| Crystal | Space group | Case | Method | Remark | Result |
|---|---|---|---|---|---|
| Cr₂O(PO₄) | C2/c | - | r2SCAN+U | - | band-gap shift per unit pressure -8.1 meV/GPa; calculated band gap volume deformation potential 1.28 eV; calculated direct band gap deformation potential ∂E_g,dir/∂ln V 1.12 eV; fractional change in magnetic moment per fractional change in volume 0.19; bulk modulus B 158 GPa |
| SrHfNbVO₈ | Cm | - | PBEsol | - | average volume per atom 15.9 Å^3/atom |
| Rb-K-Au-Bi compound Rb₃K₂AuBi₂ | R3̄m | - | r2SCAN+rVV10 shifted to the HSE06 gap | - | static index of refraction (electronic only) 2.76; high-frequency dielectric constant ε_∞ 7.62; n(589 nm) 4.27; long-wavelength Δn 0.716; birefringence at 589 nm 3.197; photon energy at which the direct absorption coefficient reaches 1 μm⁻¹ 1.46 eV |
| La-Mg-Rh-Cu compound La₂Mg₄RhCu | Amm2 | - | r2SCAN | - | L* (CIELAB colour) 82; redness (a*) 0.00; b* value 3; chroma C* 3 |
| PtPHSe | Pc | (101) face | r2SCAN | may be polar | E_surf 0.67 J/m^2 |
| TaNb3C2P2 | P3m1 | - | PBEsol | - | lowest zone-center optical phonon frequency (negative if imaginary) 113.3 cm^-1 |
| Fe-Co-Al compound Fe₂CoAl₄ | I4/mmm | - | r2SCAN | - | crystallographic density D_x 4.93 g/cm^3; decomposition energy (negative if stable) 123 meV/atom; cohesion energy 4.27 eV atom⁻¹; DOS(E_F) 0.47 per eV per atom |
| Ba₂In₂Sn₂P (barium indium tin phosphide) | C2/m | - | r2SCAN | - | density of states at the Fermi level with spin-orbit coupling 0.22 per eV per atom |
| Mg4PdGa | C2/c | - | r2SCAN | - | heat of formation -0.30 eV atom⁻¹ |
| La6NiOs2Br3 | C2/m | - | r2SCAN+rVV10 | - | electron occupation of the 5d subshell per lanthanum atom 2.1; E_F-referenced center of mass of the occupied La 5d partial DOS -2.09 eV; electron occupation of the 4f subshell per lanthanum atom 0.2; E_F-referenced center of mass of the occupied La 4f partial DOS -1.75 eV; electron occupation of the 3d subshell per nickel atom 8.9; E_F-referenced center of mass of the occupied Ni 3d partial DOS -1.79 eV |
| IrIn₄S₂ (iridium indium sulfide) | C2/m | - | r2SCAN+rVV10 | - | In–S nearest-neighbor distance 2.60 angstrom; Ir–In nearest-neighbor distance 2.60 angstrom |
| monoclinic lanthanum oxyorthosilicate | - | dysprosium atom occupying a lanthanum lattice site, crystallographic site 4e, x/a = 0.01, y/b = 0.12, z/c = 0.23 | r2SCAN with HSE06 band edges | further charges may be stable | emission linewidth at room temperature for electron capture by the +1 charge state 0.65 eV |